Simulation summary

Rb3CmO4 (#13) by DFT-r2SCAN → mean Bader charge (Rb) 0.83 e, mean Bader charge (Cm) 2.28 e, mean Bader charge (O) -1.19 e